Calculated properties

Formula, Symmetry, Theory, Remark, Result
ordered W0.5Mo0.5O3, "Amm2, No. 38", PBEsol, -, unit cell volume 223.9 Å³; number of atoms in the cell 16; volume per atom 13.99 Å³
CoLaSi3, "I4mm, No. 107", PBEsol, -, unit cell volume 163.7 Å³; number of formula units Z 2
BiNa6As, "P4/mmm, No. 123", LDA, -, cell volume (8 atoms) 187.9 Å³
Al3GaIn2As6, "Cm, No. 8", SevenNet-l3i5 (machine-learned potential), -, conventional cell volume (Z = 2) 614.2 Å³
BaSrW2O6, P4/mmm, PBE, -, unit cell volume 131.3 Å³; number of formula units Z 1
Ta3AgO8, "Ibam, No. 72", r2SCAN, -, cell volume (Z = 4) 533.3 Å³
Zn5SSe3Te, "R3m, No. 160", r2SCAN, -, unit-cell volume (hexagonal axes) 696.0 Å³; number of formula units Z 3
B2 PtSc, -, r2SCAN, -, volume of the unit cell (2 atoms) 35.52 Å³; volume per atom 17.76 Å³
FeMgF6, "R-3, No. 148", PBEsol, doubtful: two programs disagree under PBEsol, volume of the conventional unit cell (hexagonal axes) 304.7 Å³; number of atoms in the cell 24
Ge7Si2C, "R3m, No. 160", r2SCAN, -, unit cell volume (hexagonal axes) 600.3 Å³; number of formula units Z 3; volume per atom 20.01 Å³
PdGeS2Te, "C2/m, No. 12", r²SCAN+rVV10, -, unit cell volume 484.3 Å³; number of atoms in the cell 20
ThCaBr6, "C2/m, No. 12", r²SCAN+rVV10, -, volume of the conventional unit cell 564.2 Å³; number of atoms in the cell 16
Be2Si2C3, P42/nmc, r²SCAN+rVV10, -, unit cell volume 123.1 Å³; number of formula units Z 2; volume per atom 8.790 Å³
MgY4S7, "Cm, No. 8", r²SCAN+rVV10, -, unit cell volume 524.9 Å³; number of formula units Z 2
In2Al3As3Sb2, "Cm, No. 8", PBE, -, volume of the unit cell 571.9 Å³; number of atoms in the cell 20
Rb3Co2O5, Cm, r²SCAN+U, -, unit cell volume 739.6 Å³; number of formula units Z 4
C11H12O3, "P21, No. 4", r²SCAN+rVV10, -, unit cell volume (52 atoms) 441.0 Å³; volume per atom 8.480 Å³
Sn2Pb2TeSe3, "Cm, No. 8", rev-vdW-DF2, -, unit-cell volume (32 atoms) 938.4 Å³
Bi2MnHo3Ca3, "P-62m, No. 189", r2SCAN, -, cell volume V (9 atoms) 274.2 Å³
BiK4H, "Cmcm, No. 63", r²SCAN+rVV10, -, unit cell volume 826.6 Å³; number of atoms in the cell 24
ThSb2, "P4/nmm, No. 129", r2SCAN, -, cell volume V 179.1 Å³; number of formula units Z 2
NbKO3, "P63/mmc, No. 194", r2SCAN, -, cell volume 287.0 Å³; number of formula units Z 4
galena (PbS), "Fm-3m, No. 225", LDA, -, cell volume V 195.8 Å³; number of formula units Z 4
Zn6Te4SSe, P-4m2, LDA, -, volume of the conventional unit cell (12 atoms) 298.0 Å³; volume per atom 24.84 Å³